{"formula": "AgAuC4S4O12F12", "sg": "C2/c", "xc": "r2SCAN+rVV10", "avg. Bader charge (Ag) [e]": 0.83, "avg. Bader charge (Au) [e]": 1.38, "avg. Bader charge (C) [e]": 1.92, "avg. Bader charge (S) [e]": 3.38, "avg. Bader charge (O) [e]": -1.29, "avg. Bader charge (F) [e]": -0.66}
{"formula": "Hf2TiCu2Zn5", "sg": "P4/mbm", "xc": "DFT (r2SCAN)", "avg. Bader charge (Hf) [e]": 1.44, "avg. Bader charge (Ti) [e]": 1.10, "avg. Bader charge (Cu) [e]": -0.78, "avg. Bader charge (Zn) [e]": -0.49}
{"formula": "monoclinic C6H9ClN2O6S", "sg": "P21, No. 4", "xc": "r2SCAN+rVV10", "avg. Bader charge (C) [e]": 0.01, "avg. Bader charge (H) [e]": 0.33, "avg. Bader charge (O) [e]": -1.17, "avg. Bader charge (N) [e]": -1.29, "avg. Bader charge (S) [e]": 3.22, "avg. Bader charge (Cl) [e]": 3.33}
{"formula": "hexagonal Al2Sc6Ba7O19", "sg": "P63/mmc, No. 194", "xc": "DFT (r2SCAN)", "avg. Bader charge (Ba) [e]": 1.54, "avg. Bader charge (Sc) [e]": 2.06, "avg. Bader charge (Al) [e]": 2.55, "avg. Bader charge (O) [e]": -1.49}
{"formula": "rhombohedral BaCa3C4O12", "sg": "R32, No. 155", "xc": "DFT (r2SCAN)", "avg. Bader charge (Ba) [e]": 1.68, "avg. Bader charge (Ca) [e]": 1.67, "avg. Bader charge (C) [e]": 2.37, "avg. Bader charge (O) [e]": -1.35}
{"formula": "hexagonal ordered Zr0.75Ti0.25", "sg": "P63/mmc, No. 194", "xc": "DFT (r2SCAN)", "avg. Bader charge (Zr) [e]": -0.04, "avg. Bader charge (Ti) [e]": 0.12}
{"formula": "monoclinic Rb3CmBr6", "sg": "P21/c, No. 14", "xc": "r2SCAN+rVV10", "avg. Bader charge (Rb) [e]": 0.85, "mean net Bader charge per curium atom [e]": 1.95, "avg. Bader charge (Br) [e]": -0.75}
{"formula": "LiMnInF6", "sg": "P42nm", "xc": "r2SCAN+U", "avg. Bader charge (Li) [e]": 0.93, "avg. Bader charge (Mn) [e]": 1.66, "avg. Bader charge (In) [e]": 2.20, "avg. Bader charge (F) [e]": -0.80}
{"formula": "monoclinic C12H16ClN", "sg": "P21, No. 4", "xc": "r2SCAN+rVV10", "avg. Bader charge (N) [e]": -1.10, "avg. Bader charge (Cl) [e]": -0.76}
{"formula": "rhombohedral Mn3LuBa4O12", "sg": "R-3m, No. 166", "xc": "r2SCAN+U", "avg. Bader charge (Ba) [e]": 1.61, "avg. Bader charge (Lu) [e]": 2.20, "avg. Bader charge (Mn) [e]": 1.97, "avg. Bader charge (O) [e]": -1.21}
{"formula": "monoclinic Bi2Au4Sr3", "sg": "C2/m, No. 12", "xc": "r2SCAN+rVV10", "avg. Bader charge (Sr) [e]": 1.45, "avg. Bader charge (Au) [e]": -0.80, "avg. Bader charge (Bi) [e]": -0.57}
{"formula": "triclinic C18H16B2F8N4", "sg": "P-1, No. 2", "xc": "r2SCAN+rVV10", "avg. Bader charge (C) [e]": 0.27, "avg. Bader charge (H) [e]": 0.13, "avg. Bader charge (B) [e]": 2.51, "avg. Bader charge (N) [e]": -1.27, "avg. Bader charge (F) [e]": -0.87}
{"formula": "Fe7Co", "sg": "Im-3m", "xc": "DFT (r2SCAN)", "avg. Bader charge (Fe) [e]": 0.04, "avg. Bader charge (Co) [e]": -0.26}
{"formula": "InZr3C2 MAX phase", "xc": "DFT (r2SCAN)", "avg. Bader charge (Zr) [e]": 1.74, "avg. Bader charge (In) [e]": -0.95, "avg. Bader charge (C) [e]": -2.14}
{"formula": "tetragonal KBr2F11", "sg": "I4/mcm, No. 140", "xc": "DFT (r2SCAN)", "avg. Bader charge (K) [e]": 0.94, "avg. Bader charge (Br) [e]": 2.51, "avg. Bader charge (F) [e]": -0.54}
{"formula": "tetragonal CrEuO4", "sg": "I41/amd, No. 141", "xc": "DFT (r2SCAN)", "avg. Bader charge (Eu) [e]": 1.96, "avg. Bader charge (Cr) [e]": 2.14, "avg. Bader charge (O) [e]": -1.03}
{"formula": "cubic SnCs2GeBr6", "sg": "Fm-3m, No. 225", "xc": "r2SCAN+rVV10", "avg. Bader charge (Cs) [e]": 0.88, "avg. Bader charge (Sn) [e]": 1.19, "avg. Bader charge (Ge) [e]": 0.99, "avg. Bader charge (Br) [e]": -0.65}
{"formula": "La7Co2Sn3", "sg": "Cmmm", "xc": "DFT (r2SCAN)", "avg. Bader charge (La) [e]": 1.12, "avg. Bader charge (Co) [e]": -1.26, "avg. Bader charge (Sn) [e]": -1.77}
{"formula": "TiTaNi4", "sg": "P4/mmm", "xc": "DFT (r2SCAN)", "avg. Bader charge (Ti) [e]": 1.41, "avg. Bader charge (Ta) [e]": 1.27, "avg. Bader charge (Ni) [e]": -0.67}
{"formula": "tetragonal BeOs4Ti5", "sg": "P4/mmm, No. 123", "xc": "DFT (r2SCAN)", "avg. Bader charge (Ti) [e]": 1.43, "avg. Bader charge (Os) [e]": -1.67, "avg. Bader charge (Be) [e]": -0.45}
{"formula": "cubic RhCo4Ti", "sg": "F-43m, No. 216", "xc": "DFT (r2SCAN)", "avg. Bader charge (Ti) [e]": 1.48, "avg. Bader charge (Co) [e]": -0.19, "avg. Bader charge (Rh) [e]": -0.70}
{"formula": "orthorhombic UGe2", "sg": "Cmmm, No. 65", "xc": "DFT (r2SCAN)", "avg. Bader charge (U) [e]": 1.38, "avg. Bader charge (Ge) [e]": -0.69}
{"formula": "rhombohedral SnLa7Cl12", "sg": "R-3, No. 148", "xc": "r2SCAN+rVV10", "avg. Bader charge (La) [e]": 1.57, "avg. Bader charge (Sn) [e]": -1.73, "avg. Bader charge (Cl) [e]": -0.77}
{"formula": "Zr3Sn2S8", "sg": "C2/m", "xc": "r2SCAN+rVV10", "avg. Bader charge (Zr) [e]": 2.18, "avg. Bader charge (Sn) [e]": 1.22, "avg. Bader charge (S) [e]": -1.12}